Computed values

Formula; Symmetry; Case; Method; Result; experiment
Cr2F12Rb4Sc; Cm, monoclinic; -; r2SCAN+U; "largest atomic moment 3.14 μB; magnetisation 0.00 T; lead of parallel spins over the best other order -6 meV per magnetic atom"; -
K2TlAg3S3; Cmcm; -; r2SCAN+rVV10; magnetic moment 0.00 μB per atom; -
N2NaNb; R-3m, rhombohedral; -; r2SCAN+rVV10; electron effective mass 0.67 electron masses; -
CsO4PbTa; Cm, monoclinic; -; r2SCAN; volume 18.1 Å³ per atom; -
BO4ScSn; Pnma, orthorhombic; -; r2SCAN+rVV10; "density 4.20 g/cm³; energy above competing phases 95 meV/atom; cohesive energy 6.32 eV/atom"; -
Br6Fr2Th; Fm-3m, cubic; -; HSE06; theoretical band gap 5.30 eV; -
(010) PdPtSi2 surface; P21/m, monoclinic; 5.3 Å film; PBEsol; work function 4.77 eV; -
Au2CuIn; P3m1, trigonal; on the lattice of Au2AgIn; PBE; mean Fermi velocity 9.650 10⁵ m/s; -
Li2PtS2; Immm; -; r2SCAN+rVV10; formation energy -0.98 eV per atom; -
BiFe2KO5; Cmc21, orthorhombic; -; r2SCAN+rVV10; theoretical least direct gap 2.58 eV; BiFe2KO5 (orthorhombic, brownmillerite family, Pna21): band gap = 1.59 eV (direct)
ordered Hf0.5Zr0.5; Pmmm, orthorhombic; -; r2SCAN; volume 22.6 Å³ per atom; -
CaHgLi; Pnma, orthorhombic; -; r2SCAN; "width of the clear window above the lowest plasmon 0.00 eV; width of the hyperbolic range of photon energy 0.00 eV; chroma C* 1; lightness L* 90; redness a* -1; yellowness b* -1"; -
GaN2Y; P-4m2, tetragonal; -; PBEsol; electron effective mass 0.22 electron masses; -
Eu4Ge6Pd7; Im-3m, cubic; -; r2SCAN; magnetic moment 0.00 μB per atom; -
Au2CeSi2; I4/mmm, tetragonal; -; PBE; "density 10.18 g/cm³; energy above competing phases -53 meV/atom; cohesive energy 4.51 eV/atom; states at Fermi level 1.24 per eV per atom"; -
AsB2N; P-4m2, tetragonal; +1% biaxial strain in the (001) plane; GFN1-xTB (tight binding); volume 9.7 Å³ per atom; -
Al2CoCu; Fm-3m, cubic; -; PBEsol; "elastic constant C44 120.4 GPa; Drude plasma energy (mean over directions) 6.204 eV; resistivity times mean free path, ρλ (mean over directions) 7.895 10⁻¹⁶ Ω m²; Poisson's ratio (Hill average) 0.310; longitudinal speed of sound in a polycrystal 6.475 km/s; transverse speed of sound in a polycrystal 3.395 km/s"; -
Ba2O6PaTl; R-3, rhombohedral; -; r2SCAN; "density 8.04 g/cm³; energy above competing phases -37 meV/atom; cohesive energy 5.82 eV/atom"; -
F5K3Pd; Pnma, orthorhombic; -; r2SCAN+rVV10; formation energy -2.52 eV per atom; -
ZnIn4P4S; R3m; -; HSE06; theoretical least direct gap 1.37 eV; -
AcMnPO; P4/nmm; -; r2SCAN; theoretical least direct gap 1.38 eV; -
C3Ti2V; I4/mmm, tetragonal; -; PBEsol; phonon-limited resistivity at 300 K 29.7 μΩ cm; -
strontiohurlbutite (Be2O8P2Sr); -; -; DD-RSH-CAM with spin-orbit coupling; theoretical band gap 10.49 eV; -
CsPb2Y2; I4/mmm, tetragonal; -; PBE; theoretical band gap 0.00 eV; -